Within r2SCAN meta-GGA, KTiIO6 (P312) is found to have an energy above the convex hull of 12 meV per atom, an E_coh of 4.30 eV/atom, a density ρ of 3.75 g cm⁻³ and a heat of formation with spin-orbit effects included of -1.643 eV/atom.